First-principles data

LaAg6Zn2 (P4/mmm) / DFT (r2SCAN) / shear modulus 26.0 GPa / elastic modulus 70.7 GPa / ν 0.36 / density ρ 8.80 g/cm3 / bulk modulus −V(∂P/∂V) 83.8 GPa / universal anisotropy factor A_U 1.7
ScZr3In4 (P4/mmm) / DFT (r2SCAN) / shear modulus 52.7 GPa / elastic modulus 133 GPa / ν 0.26 / density ρ 7.34 g/cm3 / bulk modulus −V(∂P/∂V) 92.6 GPa / universal anisotropy factor A_U 0.58
Sr3Sb2O (Cmcm) / r2SCAN+rVV10 / shear modulus 25 GPa / elastic modulus 62 GPa
Nb2C (Pbcn) / DFT (r2SCAN) / shear modulus 118 GPa / elastic modulus 306 GPa / ν 0.29 / density ρ 7.80 g/cm3 / bulk modulus −V(∂P/∂V) 248 GPa / universal anisotropy factor A_U 0.08; vs measured: Nb2C (hexagonal close-packed L'3, P63/mmc): density = 7.796 g/cm³ (x-ray)
HgAuTe2 (C2/m) / r2SCAN+rVV10 / shear modulus 19 GPa / elastic modulus 47 GPa
Mo2Rh5Pt5 (C2/m) / DFT (r2SCAN) / shear modulus 137 GPa / elastic modulus 353 GPa / ν 0.29 / density ρ 16 g/cm3 / bulk modulus −V(∂P/∂V) 280 GPa / universal anisotropy factor A_U 0.29
PdCu5Au6 (P4/mmm) / DFT (r2SCAN) / shear modulus 28 GPa / elastic modulus 79 GPa
chalcopyrite ZnSiN2 / DFT (r2SCAN) / shear modulus 128 GPa / elastic modulus 321 GPa
Sr3MnSb2O9 (P-3m1) / r2SCAN+U / shear modulus 75.1 GPa / elastic modulus 192 GPa / ν 0.28 / density ρ 5.94 g/cm3 / bulk modulus −V(∂P/∂V) 147 GPa / universal anisotropy factor A_U 0.03
Li2C2 (Immm) / DFT (r2SCAN) / shear modulus 30 GPa / elastic modulus 74 GPa
CaNi2O3(O2) (Pmmn) / r2SCAN+U / shear modulus 39.0 GPa / elastic modulus 104 GPa / ν 0.33 / density ρ 3.84 g/cm3 / bulk modulus −V(∂P/∂V) 94.4 GPa / universal anisotropy factor A_U 2.2
K3ScV2O8 (P-3m1) / DFT (r2SCAN) / shear modulus 33.8 GPa / elastic modulus 84.5 GPa / ν 0.25 / density ρ 3.06 g/cm3 / bulk modulus −V(∂P/∂V) 54.8 GPa / universal anisotropy factor A_U 1.5
TiMoAs2 (P21/m) / DFT (r2SCAN) / shear modulus 86 GPa / elastic modulus 216 GPa
SnGe (F-43m) / DFT (r2SCAN) / shear modulus 36 GPa / elastic modulus 89 GPa
MgZrSe2 (P63/mmc) / DFT (r2SCAN) / shear modulus 55.3 GPa / elastic modulus 138 GPa / ν 0.25 / density ρ 5.60 g/cm3 / bulk modulus −V(∂P/∂V) 89.7 GPa / universal anisotropy factor A_U 0.09
ScZr2In (I4/mmm) / DFT (r2SCAN) / shear modulus 46 GPa / elastic modulus 117 GPa